First-principles data

Compound  Symmetry  Method  Result
BHf2Ru6  Fm-3m  HSE  unit cell volume 505.7 Å³; number of formula units Z 4; volume per atom 14.05 Å³
VAg3  Pm-3m  SevenNet-0 (machine-learned potential)  unit cell volume 68.97 Å³; number of atoms in the cell 4